Calculated properties

When CdHg4SSeTe3 (Cm) is calculated with DFT-PBEsol, the volume of the unit cell is 623.0 Å³ and the number of formula units Z is 2.
When K2CuBr2Cl2 (Fmmm) is calculated with r2SCAN+rVV10, the volume of the unit cell (Z = 4) is 833.3 Å³.